{"compound": "ScZrMoO6", "space_group": "P42nm, no. 102", "method": "r2SCAN+U", "unit cell volume (Z = 2) [Å³]": 216.7, "volume per atom [Å³]": 12.04}
{"compound": "Rb2KCoPb4", "space_group": "Pmmn", "method": "PBE", "unit cell volume (16 atoms) [Å³]": 641.4}
{"compound": "Sr5La5CuNi4O20", "space_group": "P1, no. 1", "method": "r2SCAN+U", "unit cell volume [Å³]": 456.4, "number of formula units Z": 1}
{"compound": "strontium hafnate", "space_group": "P63/mmc, no. 194", "method": "SevenNet-0 (machine-learned potential)", "unit cell volume (Z = 6) [Å³]": 443.7, "volume per atom [Å³]": 14.79}
{"compound": "CuAgAsO3", "space_group": "Pc", "method": "r2SCAN", "unit cell volume (24 atoms) [Å³]": 306.8}
{"compound": "LiBaScSe3", "space_group": "Cmcm, no. 63", "method": "r2SCAN", "unit cell volume [Å³]": 591.1, "number of atoms in the cell": 24}
{"compound": "HfZrGeSi3", "space_group": "C2", "method": "PET-OMat-S (machine-learned potential)", "unit cell volume [Å³]": 203.1, "number of atoms in the cell": 12}
{"compound": "Ge2ZrTiO6", "space_group": "I4mm, no. 107", "method": "MACE-MPA-0 (machine-learned potential)", "unit cell volume [Å³]": 283.4, "number of formula units Z": 2}
{"compound": "Cu2CrSe4", "space_group": "I-42m, no. 121", "method": "r2SCAN+rVV10", "unit cell volume (Z = 2) [Å³]": 305.2, "volume per atom [Å³]": 21.80}
{"compound": "KLiZnSe2", "space_group": "I-4m2, no. 119", "method": "r2SCAN", "unit cell volume [Å³]": 232.0, "number of atoms in the cell": 10, "volume per atom [Å³]": 23.20}
{"compound": "MnFe", "space_group": "Pmmn", "method": "PBEsol", "unit cell volume (Z = 2) [Å³]": 40.18, "volume per atom [Å³]": 10.04}
{"compound": "InGaSb2", "space_group": "P3m1", "method": "SevenNet-l3i5 (machine-learned potential)", "unit cell volume [Å³]": 266.8, "number of formula units Z": 2, "volume per atom [Å³]": 33.35}
{"compound": "Ti2W2SSe7", "space_group": "P3m1", "method": "GFN1-xTB (tight binding)", "remark": "doubtful: it relaxed to a cell whose proportions differ from the given one's by over 8%", "unit cell volume [Å³]": 221.8, "number of formula units Z": 1, "volume per atom [Å³]": 18.48}
{"compound": "Hf(SO4)2·4H2O", "space_group": "Fddd, no. 70", "method": "r2SCAN+rVV10", "unit cell volume (Z = 8) [Å³]": 1619}
{"compound": "In7Te10", "space_group": "R32, no. 155", "method": "HSE06+D3", "unit cell volume (hexagonal axes) [Å³]": 3467, "number of atoms in the cell": 102, "volume per atom [Å³]": 33.99}
{"compound": "V2CoRu", "space_group": "P4/mmm, no. 123", "method": "PET-OMat-S (machine-learned potential)", "unit cell volume (Z = 1) [Å³]": 51.70, "volume per atom [Å³]": 12.93}